Simulation summary

Task: estimate the DFT-r2SCAN result for CsKI2O6 (Pm).
Answer: unit-cell volume (10 atoms) 190.7 Å³ and volume per atom 19.07 Å³